Compound, Space group, Functional, Remark, Cell volume V (8 atoms) [Å³]
Hf4ZnAlO2, "P-6m2, hexagonal", DFT (PBEsol), doubtful: it relaxed to a cell whose proportions differ from the given one's by over 8%, 121.7